We ran r2SCAN+rVV10 on tetragonal PuOI (space group P4/nmm) and found that its volume of the conventional unit cell is 148.7 Å³ and its number of atoms in the cell is 6.